First-principles data

- θ-Al$_{13}$Fe$_4$ (C2/m): r2SCAN elastic constant (C44) 68.7 GPa, elastic constant (C55) 86.8 GPa, elastic constant (C66) 82.3 GPa, elastic constant (C15) 2.4 GPa, elastic constant (C25) 9.1 GPa, elastic constant (C35) -5.5 GPa
- silver(I) tetrafluoroborate (AgBF$_4$) (Pnma): r2SCAN elastic constant (C11) 59.2 GPa, elastic constant (C12) 37.9 GPa, elastic constant (C13) 34.7 GPa, elastic constant (C22) 54.9 GPa, elastic constant (C23) 30.8 GPa, elastic constant (C33) 61.5 GPa
- Ir$_2$MgSc$_2$ (Immm): r2SCAN elastic constant (C11) 174 GPa, elastic constant (C12) 107 GPa, elastic constant (C13) 90.3 GPa, elastic constant (C22) 270 GPa, elastic constant (C23) 72.8 GPa, elastic constant (C33) 184 GPa
- II-FeNaP$_2$O$_7$: r2SCAN+U elastic constant (C11) 164 GPa, elastic constant (C12) 44.0 GPa, elastic constant (C13) 55.5 GPa, elastic constant (C22) 105 GPa, elastic constant (C23) 57.0 GPa, elastic constant (C33) 162 GPa
- InScY$_2$S$_6$ (R3): r2SCAN elastic constant (C15) 3.2 GPa
- C$_{10}$H$_{23}$NOZn (P$\bar{1}$): r2SCAN+rVV10 elastic constant (C11) 21.2 GPa, elastic constant (C12) 7.4 GPa, elastic constant (C13) 4.4 GPa, elastic constant (C22) 15.7 GPa, elastic constant (C23) 5.7 GPa, elastic constant (C33) 23.1 GPa
- W$_3$VTa$_2$ (P4/mmm): r2SCAN elastic constant (C11) 369 GPa, elastic constant (C12) 196 GPa, elastic constant (C13) 200 GPa, elastic constant (C33) 373 GPa, elastic constant (C44) 49.9 GPa, elastic constant (C66) 57.5 GPa
- Ba$_4$MgC$_4$N$_8$F$_2$ (P2$_1$/c): r2SCAN elastic constant (C44) 41.4 GPa, elastic constant (C55) 33.1 GPa, elastic constant (C66) 30.6 GPa, elastic constant (C15) 4.0 GPa, elastic constant (C25) -3.4 GPa, elastic constant (C35) -1.5 GPa
- RhNiLa$_2$Si$_4$ (Amm2): r2SCAN elastic constant (C11) 181 GPa, elastic constant (C12) 71.7 GPa, elastic constant (C13) 87.1 GPa, elastic constant (C22) 174 GPa, elastic constant (C23) 75.7 GPa, elastic constant (C33) 181 GPa
- Au$_2$BaF$_8$ (I$\bar{4}$): r2SCAN elastic constant (C16) -4.7 GPa
- MnLa$_3$O$_6$ (Cmc2$_1$): r2SCAN+U elastic constant (C44) 36.4 GPa, elastic constant (C55) 45.5 GPa, elastic constant (C66) 33.0 GPa
- CoSnP$_2$O$_8$ (P2$_1$/m): r2SCAN+U elastic constant (C46) 4.7 GPa
- SrSiTeO$_6$ (P312): r2SCAN elastic constant (C11) 292 GPa, elastic constant (C12) 116 GPa, elastic constant (C13) 57.2 GPa, elastic constant (C33) 145 GPa, elastic constant (C44) 48.0 GPa, elastic constant (C15) -22.0 GPa
- InFeSc$_4$ (C2/c): r2SCAN (remark: elastically unstable) elastic constant (C44) 16.4 GPa, elastic constant (C55) 26.6 GPa, elastic constant (C66) -13.5 GPa, elastic constant (C15) 7.5 GPa, elastic constant (C25) 0.3 GPa, elastic constant (C35) -8.9 GPa
- ZnTi$_3$N (Cmcm): r2SCAN elastic constant (C11) 331 GPa, elastic constant (C12) 101 GPa, elastic constant (C13) 88.9 GPa, elastic constant (C22) 244 GPa, elastic constant (C23) 89.1 GPa, elastic constant (C33) 320 GPa
- C$_6$H$_6$BrClKNO$_3$S (P2$_1$/c): r2SCAN+rVV10 elastic constant (C11) 39.5 GPa, elastic constant (C12) 10.2 GPa, elastic constant (C13) 10.9 GPa, elastic constant (C22) 19.9 GPa, elastic constant (C23) 10.3 GPa, elastic constant (C33) 28.5 GPa
- RhCuF$_5$ (C2/c): r2SCAN+rVV10 elastic constant (C46) 1.4 GPa
- Ag2GaAlS4 (I-4): r2SCAN elastic constant (C16) 0.4 GPa
- InAg$_2$Te$_3$ (Cc): r2SCAN+rVV10 elastic constant (C44) 4.5 GPa, elastic constant (C55) 8.1 GPa, elastic constant (C66) 10.8 GPa, elastic constant (C15) 4.5 GPa, elastic constant (C25) -3.9 GPa, elastic constant (C35) 0.5 GPa
- RhRuMgGe (F$\bar{4}$3m): r2SCAN elastic constant (C11) 333 GPa, elastic constant (C12) 121 GPa, elastic constant (C44) 94.0 GPa
- Ag2NiGaF7 (Imma): r2SCAN+U elastic constant (C44) 36.1 GPa, elastic constant (C55) 26.4 GPa, elastic constant (C66) 17.7 GPa
- Bi$_3$AgBa$_2$ (Pmm2): r2SCAN+rVV10 elastic constant (C44) 0.6 GPa, elastic constant (C55) 9.5 GPa, elastic constant (C66) 15.8 GPa
- PdNdKO$_3$ (C2/m): r2SCAN elastic constant (C46) 2.7 GPa
- Au$_2$Pd$_9$Cr (P4/mmm): r2SCAN elastic constant (C11) 212 GPa, elastic constant (C12) 156 GPa, elastic constant (C13) 155 GPa, elastic constant (C33) 210 GPa, elastic constant (C44) 67.1 GPa, elastic constant (C66) 78.2 GPa
- Mo$_2$BaTl$_2$O$_8$ (R$\bar{3}$m): r2SCAN elastic constant (C11) 48.0 GPa, elastic constant (C12) 37.6 GPa, elastic constant (C13) 32.9 GPa, elastic constant (C33) 82.8 GPa, elastic constant (C44) 9.8 GPa, elastic constant (C14) 3.5 GPa
- Co$_5$MnTi$_6$ (Immm): r2SCAN elastic constant (C44) 86.6 GPa, elastic constant (C55) 92.4 GPa, elastic constant (C66) 86.2 GPa
- Rh$_6$Mg$_5$Si (Cmmm): r2SCAN elastic constant (C44) 84.0 GPa, elastic constant (C55) 76.9 GPa, elastic constant (C66) 73.4 GPa
- YRhPdIn (F-43m): r2SCAN elastic constant (C11) 131 GPa, elastic constant (C12) 124 GPa, elastic constant (C44) 48.5 GPa
- Ca$_2$BaGe$_3$O$_9$ (P$\bar{1}$): r2SCAN elastic constant (C45) -1.2 GPa, elastic constant (C46) 1.6 GPa, elastic constant (C56) 1.5 GPa
- Ba3Bi2S7 (C2/m): r2SCAN+rVV10 elastic constant (C11) 64.2 GPa, elastic constant (C12) 18.6 GPa, elastic constant (C13) 19.7 GPa, elastic constant (C22) 75.5 GPa, elastic constant (C23) 18.6 GPa, elastic constant (C33) 73.7 GPa
- Ga$_{12}$IrCa$_4$ (Im$\bar{3}$m): r2SCAN elastic constant (C11) 111 GPa, elastic constant (C12) 44.8 GPa, elastic constant (C44) 30.4 GPa
- NiScB$_4$ (Pbam): r2SCAN elastic constant (C44) 110 GPa, elastic constant (C55) 119 GPa, elastic constant (C66) 214 GPa